Simulation summary

r²SCAN+rVV10 predicts that orthorhombic SrLa$_2$I$_6$ (Fmmm) (remark: the magnetic order is undecided) has a magnetic moment of 0.00 μB/formula unit.